1. V4Pd in Fmmm: hybrid DFT (HSE06) enthalpy of formation -0.1 eV per atom
2. ScZrFe2Ge2C in Cm: DFT (r2SCAN) C11 260 GPa, C12 97.5 GPa, C13 64.0 GPa, C22 227 GPa, C23 114 GPa, C33 210 GPa
3. hexagonal lanthanum oxide, N-Zr pair (N_{O}–Zr_{La}): hybrid DFT (HSE06) (remark: the host may rearrange around N_O–Zr_La(+6); N_O–Zr_La(+6) may not be converged; shallow levels aren't counted) maximum stable defect charge q 6 e
4. Rb2CuAuBr6 in I4/mmm: r²SCAN+rVV10 E(VB) − E(VB−1) 0.76 eV
5. Ba3Fe2NbO9 in P-3m1: r²SCAN+U enthalpy of formation -2.7 eV per atom
6. Mn3FeCo2Ni6 in Pmm2, ε_biax = -2% in the (001) plane: hybrid DFT (HSE06) net spin moment 1.8 μB per atom
7. RbSmS2 in R-3m, 300 K: r²SCAN+rVV10 size of cubic forces relative to harmonic forces in per cent for classical thermal motion 21, Γ_4ph as a percentage of Γ_total for heat-carrying phonons 10, coherence contribution to lattice thermal conductivity in percent 2
8. MgSnSe in P3m1: r²SCAN+rVV10 cell volume per atom 29 A^3/atom
9. Sc2Cu2Zn3 in C2/m: DFT (r2SCAN) C46 -0.3 GPa
10. yttrium orthoaluminate (YAlO3) in R-3c: DFT (r2SCAN) static dielectric constant ε_0 43; vs experiment: YAlO3 (phase not stated): static permittivity 16 (77 K, at 10 GHz)
11. LaAlTe2 in P1: DFT (r2SCAN) calculated band gap E_g 0.5 eV
12. copper chromium diselenide (CuCrSe2) in R3m, P = 15 GPa: DFT (r2SCAN) unit-cell parameter a 3.523 Å, c lattice constant 18.63 Å, volumetric mass density 6.805 g/cm3, average nearest-neighbor distance 2.304 Å, shortest center-to-vertex distance in the Cr coordination polyhedron 2.418 Å, longest Cr–X distance (X = first-shell neighbor) 2.682 Å; vs experiment: CuCrSe2 (rhombohedral, R3m) at ambient pressure: a = 3.676, c = 19.37 Å
13. AcKSe2 in R-3m, ε_biax = -3% in the (0001) plane: DFT-PBEsol lowest zone-center optical phonon frequency (negative if imaginary) 87.87 cm⁻¹, mean clamped-ion dielectric constant 5.197, zero-frequency electronic refractive index (directional average) 2.280, birefringence Δn (n_e − n_o) -0.280
14. CaAl in Cmcm: DFT (r2SCAN) real relative permittivity (n² − k²) at 633 nm -5.0, imaginary part of the dielectric constant at a wavelength of 633 nm 14
15. YRhZn11 in C2/m: DFT (r2SCAN) B_0 103 GPa
16. Mg2SnO4 in C2/m: WC cell volume per atom 13 A^3/atom